* Co3NTi (space group Pm-3m): DFT-LDA (remark: another spin order may be lower) total magnetic moment 1.86 μB/formula unit
* double perovskite Ba2NiMoO6 (space group Fm-3m): GGA-PBE (remark: not the ground state) magnetic moment 2.0 μB per formula unit
* As2Cr2H2O10Pb (space group C2/m): DFT-LDA (remark: another spin order may be lower) total magnetic moment 6.00 μB per formula unit
* CuMoN2 (space group P63/mmc): GGA-PBE net magnetic moment 0.57 μB/formula unit